First-principles data

monoclinic rubidium cerium scandium sulfide (Rb2CeSc2S6) in No. 12, T = 600 K
functional: r2SCAN+rVV10
median mean free path of heat carriers: 6.7 nm
median group velocity of heat-carrying phonons: 2.2 km s⁻¹
median lifetime of the phonons responsible for heat conduction: 3.3 ps

orthorhombic magnesium aluminum tantalum nitride (Mg2AlTaN4) in No. 31, T = 600 K
functional: DFT-r2SCAN
median mean free path of heat carriers: 150 nm
median group velocity of heat-carrying phonons: 3.6 km s⁻¹
median lifetime of the phonons responsible for heat conduction: 34 ps

tetragonal tin oxide (Sn3O4) in No. 135, T = 600 K
functional: DFT-r2SCAN
median mean free path of heat carriers: 40 nm
median group velocity of heat-carrying phonons: 2.2 km s⁻¹
median lifetime of the phonons responsible for heat conduction: 14 ps

trigonal Cs2SnAs2O6 in No. 164, T = 600 K
functional: DFT-r2SCAN
median mean free path of heat carriers: 3.5 nm
median group velocity of heat-carrying phonons: 2.2 km s⁻¹
median lifetime of the phonons responsible for heat conduction: 1.3 ps

orthorhombic dysprosium cobalt oxide (DyCoO3) in No. 62, T = 300 K
functional: r2SCAN+U
median mean free path of heat carriers: 75 nm
median group velocity of heat-carrying phonons: 3.2 km s⁻¹
median lifetime of the phonons responsible for heat conduction: 20 ps

monoclinic zirconium selenide (ZrSe3) in No. 11, T = 300 K
functional: r2SCAN+rVV10
median mean free path of heat carriers: 34 nm
median group velocity of heat-carrying phonons: 2.1 km s⁻¹
median lifetime of the phonons responsible for heat conduction: 15 ps

tetragonal LaPaN2Te in No. 107, T = 600 K
functional: DFT-r2SCAN
median mean free path of heat carriers: 6.3 nm
median group velocity of heat-carrying phonons: 2.4 km s⁻¹
median lifetime of the phonons responsible for heat conduction: 3.5 ps

YAsTe in Pnma, at 300 K
functional: r2SCAN+rVV10
median mean free path of heat carriers: 29 nm
median group velocity of heat-carrying phonons: 2.3 km s⁻¹
median lifetime of the phonons responsible for heat conduction: 12 ps

cubic silver indium sulfide (AgIn5S8) in No. 216, T = 600 K
functional: DFT-r2SCAN
median mean free path of heat carriers: 26 nm
median group velocity of heat-carrying phonons: 2.1 km s⁻¹
median lifetime of the phonons responsible for heat conduction: 13 ps

orthorhombic barium lanthanum silver sulfide (BaLaAgS3) in No. 62, T = 600 K
functional: r2SCAN+rVV10
median mean free path of heat carriers: 6.9 nm
median group velocity of heat-carrying phonons: 1.7 km s⁻¹
median lifetime of the phonons responsible for heat conduction: 4.5 ps

BaSi2As2 in P42mc, at 300 K
functional: r2SCAN+rVV10
median mean free path of heat carriers: 72 nm
median group velocity of heat-carrying phonons: 2.6 km s⁻¹
median lifetime of the phonons responsible for heat conduction: 28 ps

orthorhombic Rb3PS4 in No. 62, T = 300 K
functional: r2SCAN+rVV10
median mean free path of heat carriers: 5.2 nm
median group velocity of heat-carrying phonons: 1.4 km s⁻¹
median lifetime of the phonons responsible for heat conduction: 3.4 ps

monoclinic silver zinc gallium telluride (AgZnGaTe3) in No. 8, T = 300 K
functional: r2SCAN+rVV10
median mean free path of heat carriers: 72 nm
median group velocity of heat-carrying phonons: 1.7 km s⁻¹
median lifetime of the phonons responsible for heat conduction: 32 ps

tetragonal Ca5Sb3F in No. 140, T = 600 K
functional: r2SCAN+rVV10
median mean free path of heat carriers: 5.1 nm
median group velocity of heat-carrying phonons: 2.3 km s⁻¹
median lifetime of the phonons responsible for heat conduction: 2.1 ps

Zn2InTaN4 in Pmn21, at 300 K
functional: DFT-r2SCAN
median mean free path of heat carriers: 180 nm
median group velocity of heat-carrying phonons: 2.6 km s⁻¹
median lifetime of the phonons responsible for heat conduction: 57 ps

CuZnRhO4 in Imma, at 600 K
functional: DFT-r2SCAN
median mean free path of heat carriers: 69 nm
median group velocity of heat-carrying phonons: 3.3 km s⁻¹
median lifetime of the phonons responsible for heat conduction: 16 ps